Calculated properties

Task: estimate the r²SCAN, with independent particles result for iridium monosilicide in No. 198.
Answer: 365 nm k value of the film 2.11 and n_film(365 nm) 3.64

Q: What does r²SCAN, with independent particles give for GaRuMoZr3 in No. 156?
A: The 365 nm k value of the film is 3.34 and the n_film(365 nm) is 2.94.